With r2SCAN meta-GGA, we obtain for Sc₃In on AlP(001) an interfacial energy σ of -0.78 J/m2.
Calculations on Hf₂(PO₄)₂(SeO₄) (Cc) with r2SCAN meta-GGA yield a number of 2p electrons per oxygen atom in filled states of 5.0 and an oxygen 2p band centre (filled states only, valence band top at zero) of -2.84 eV.